First-principles data

InP (indium phosphide), complex of magnesium incorporated on the indium sublattice and selenium incorporated on the phosphorus sublattice by HSE06 → total magnetic moment in charge state 0 0 μB
α-quartz SiO₂, complex of carbon incorporated on the oxygen sublattice and a missing oxygen atom by HSE06 (remark: C_O–v_O(0) has rearranged away from the named sites; another spin is within 0.1 eV) → total magnetic moment in charge state 0 2 μB
AlN (aluminum nitride), complex of lithium incorporated on the aluminum sublattice and a missing nitrogen atom by HSE06 → total magnetic moment in charge state +2 1 μB, total magnetic moment in charge state +1 0 μB, total magnetic moment in charge state 0 1 μB, total magnetic moment in charge state -1 0 μB, total magnetic moment in charge state -2 1 μB
wurtzite GaN (P63mc), O on N's site next to Sn on Ga's site by HSE06 → total magnetic moment in charge state +2 0 μB, total magnetic moment in charge state 0 0 μB
α-Al₂O₃ (#167), complex of carbon incorporated on the aluminum sublattice and an oxygen interstitial by HSE06 (remark: some electrons of C_Al–O_i(-5) may be the host's own; C_Al–O_i(-5) may not be converged) → total magnetic moment in charge state -5 0 μB
zinc-blende SiGe, complex of gallium incorporated on the silicon sublattice and interstitial hydrogen, modeled as an ordered alloy by HSE06 → total magnetic moment in charge state 0 0 μB, total magnetic moment in charge state -2 0 μB
bixbyite In₂O₃, complex of hafnium incorporated on the indium sublattice and a missing indium atom by HSE06 (remark: Hf_In–v_In(+2) can rearrange into a lower defect; the host may rearrange around Hf_In–v_In(+2)) → total magnetic moment in charge state +2 2 μB